Computed values

at 0 K, PBEsol run on LiBeP [P6₃mc, hexagonal] finished: largest clamped electro-optic coefficient = 1.27 pm/V, highest clamped EO figure of merit n³r = 42.9 pm/V, highest ratio of constant-strain n³r to relative permittivity along the field = 2.60 pm/V
at 0 K, r2SCAN run on RbK3Nb3SbO12 [R3m] finished: largest clamped electro-optic coefficient = 26.64 pm/V, highest ratio of constant-strain n³r to relative permittivity along the field = 8.45 pm/V, constant-strain EO figure of merit n³r in the most favorable direction = 276.7 pm/V
at 0 K, r2SCAN run on VO₂F [P2₁, monoclinic] finished: largest clamped electro-optic coefficient = 68.41 pm/V, constant-strain EO figure of merit n³r in the most favorable direction = 876.7 pm/V, highest ratio of constant-strain n³r to relative permittivity along the field = 35.78 pm/V
at 0 K, r2SCAN run on SrPb(CO₃)₂ [R3m, rhombohedral] finished: largest clamped electro-optic coefficient = 7.53 pm/V, highest clamped EO figure of merit n³r = 52.9 pm/V, maximum clamped electro-optic figure of merit n³r/ε (ε along the field) = 2.93 pm/V
at 0 K, r2SCAN+rVV10 run on LiLaTi₂O₆ [R3, rhombohedral] finished: largest clamped electro-optic coefficient = 29.09 pm/V, constant-strain EO figure of merit n³r in the most favorable direction = 354.6 pm/V, highest ratio of constant-strain n³r to relative permittivity along the field = 7.91 pm/V
at 0 K, r2SCAN run on Ag2GeS3 [Cmc21] finished: largest clamped electro-optic coefficient = 4.89 pm/V, highest clamped EO figure of merit n³r = 97.6 pm/V, highest ratio of constant-strain n³r to relative permittivity along the field = 9.82 pm/V
at 0 K, PBEsol run on BiPO₄ [C2, monoclinic] finished: largest clamped electro-optic coefficient = 24.19 pm/V, highest clamped EO figure of merit n³r = 215.5 pm/V, highest ratio of constant-strain n³r to relative permittivity along the field = 9.71 pm/V
at 0 K, the Pockels tensor run on CsH₃P₂O₆ [P1̄, triclinic] finished: largest clamped electro-optic coefficient = 0.00 pm/V, highest ratio of constant-strain n³r to relative permittivity along the field = 0.00 pm/V, constant-strain EO figure of merit n³r in the most favorable direction = 0.0 pm/V
at 0 K, r2SCAN run on NaHfReH₆ [F4̄3m, cubic] finished: largest clamped electro-optic coefficient = 13.08 pm/V, highest clamped EO figure of merit n³r = 269.7 pm/V, maximum clamped electro-optic figure of merit n³r/ε (ε along the field) = 13.47 pm/V
at 0 K, r2SCAN+rVV10 run on Mg₄Te₃S [Pmm2, orthorhombic] finished: largest clamped electro-optic coefficient = 0.96 pm/V, constant-strain EO figure of merit n³r in the most favorable direction = 10.0 pm/V, highest ratio of constant-strain n³r to relative permittivity along the field = 1.39 pm/V
at 0 K, the Pockels tensor run on tetragonal YOCl [P4/nmm] finished: largest clamped electro-optic coefficient = 0.00 pm/V, highest ratio of constant-strain n³r to relative permittivity along the field = 0.00 pm/V, constant-strain EO figure of merit n³r in the most favorable direction = 0.0 pm/V
at 0 K, r2SCAN+rVV10 run on AgAlGeSe4 [I-4] finished: largest clamped electro-optic coefficient = 5.78 pm/V, highest clamped EO figure of merit n³r = 98.4 pm/V, maximum clamped electro-optic figure of merit n³r/ε (ε along the field) = 11.05 pm/V
at 0 K, r2SCAN run on KTaSiO5 [P41] finished: largest clamped electro-optic coefficient = 5.27 pm/V, highest ratio of constant-strain n³r to relative permittivity along the field = 1.76 pm/V, constant-strain EO figure of merit n³r in the most favorable direction = 31.6 pm/V
at 0 K, r2SCAN run on K3VO(CO3)(O2)2 [Cm] finished: largest clamped electro-optic coefficient = 5.68 pm/V, maximum clamped electro-optic figure of merit n³r/ε (ε along the field) = 2.92 pm/V, highest clamped EO figure of merit n³r = 23.8 pm/V
at 0 K, PBEsol run on K₄Ge₂SiTe₆ [P1, triclinic] finished: largest clamped electro-optic coefficient = 5.86 pm/V, highest clamped EO figure of merit n³r = 128.7 pm/V, highest ratio of constant-strain n³r to relative permittivity along the field = 8.06 pm/V
at 0 K, the Pockels tensor run on NaIrPbH₆ [P4/nmm, tetragonal] finished: largest clamped electro-optic coefficient = 0.00 pm/V, highest ratio of constant-strain n³r to relative permittivity along the field = 0.00 pm/V, constant-strain EO figure of merit n³r in the most favorable direction = 0.0 pm/V
at 0 K, r2SCAN+rVV10 run on K₂TlSbS₃ [Cm, monoclinic] finished: largest clamped electro-optic coefficient = 7.66 pm/V, constant-strain EO figure of merit n³r in the most favorable direction = 87.0 pm/V, highest ratio of constant-strain n³r to relative permittivity along the field = 8.78 pm/V
at 0 K, r2SCAN run on CsNb2O5(OH) [Cc] finished: largest clamped electro-optic coefficient = 28.55 pm/V, constant-strain EO figure of merit n³r in the most favorable direction = 241.8 pm/V, highest ratio of constant-strain n³r to relative permittivity along the field = 8.72 pm/V
at 0 K, r2SCAN run on RbPbF3 [R3c] finished: largest clamped electro-optic coefficient = 9.79 pm/V, constant-strain EO figure of merit n³r in the most favorable direction = 42.1 pm/V, highest ratio of constant-strain n³r to relative permittivity along the field = 3.52 pm/V
at 0 K, the Pockels tensor run on Ba₃Al₂F₁₂ [Pnnm, orthorhombic] finished: largest clamped electro-optic coefficient = 0.00 pm/V, highest ratio of constant-strain n³r to relative permittivity along the field = 0.00 pm/V, constant-strain EO figure of merit n³r in the most favorable direction = 0.0 pm/V
at 0 K, r2SCAN+rVV10 run on LiInGeTe₄ [I4̄, tetragonal] finished: largest clamped electro-optic coefficient = 11.75 pm/V, highest clamped EO figure of merit n³r = 310.6 pm/V, maximum clamped electro-optic figure of merit n³r/ε (ε along the field) = 27.26 pm/V
at 0 K, r2SCAN run on tetragonal SiS₂ [I4̄2d, tetragonal] finished: largest clamped electro-optic coefficient = 2.80 pm/V, constant-strain EO figure of merit n³r in the most favorable direction = 29.9 pm/V, highest ratio of constant-strain n³r to relative permittivity along the field = 4.29 pm/V
at 0 K, r2SCAN run on KBrO3 [R3m] finished: largest clamped electro-optic coefficient = 4.02 pm/V, constant-strain EO figure of merit n³r in the most favorable direction = 16.1 pm/V, highest ratio of constant-strain n³r to relative permittivity along the field = 2.85 pm/V
at 0 K, r2SCAN run on CaBAsO₅ [P3₁, trigonal] finished: largest clamped electro-optic coefficient = 0.71 pm/V, constant-strain EO figure of merit n³r in the most favorable direction = 3.7 pm/V, highest ratio of constant-strain n³r to relative permittivity along the field = 0.43 pm/V
at 0 K, r2SCAN run on AgAuBr2 [C2] finished: largest clamped electro-optic coefficient = 3.44 pm/V, highest clamped EO figure of merit n³r = 39.0 pm/V, maximum clamped electro-optic figure of merit n³r/ε (ε along the field) = 6.80 pm/V
at 0 K, r2SCAN run on KLiAl₂Te₄ [I4̄, tetragonal] finished: largest clamped electro-optic coefficient = 1.95 pm/V, constant-strain EO figure of merit n³r in the most favorable direction = 24.2 pm/V, highest ratio of constant-strain n³r to relative permittivity along the field = 2.55 pm/V
at 0 K, r2SCAN run on MgZnNBr [I2₁2₁2₁, orthorhombic] finished: largest clamped electro-optic coefficient = 4.75 pm/V, constant-strain EO figure of merit n³r in the most favorable direction = 41.1 pm/V, highest ratio of constant-strain n³r to relative permittivity along the field = 2.99 pm/V